With r2SCAN, we obtain for monoclinic Ir₂Pt₂Cu₃ [C2/m] a unit cell volume (14 atoms) of 190.0 Å³.
With r2SCAN+U, we obtain for orthorhombic BiNiB₃O₇ [Aem2] a unit cell volume (Z = 4) of 441.6 Å³.